r²SCAN run on MnFeAs (No. 62) finished: density = 7.09 g/cm³, energy above competing phases = 75 meV/atom, cohesive energy = 3.81 eV/atom, states at Fermi level = 0.50 per eV per atom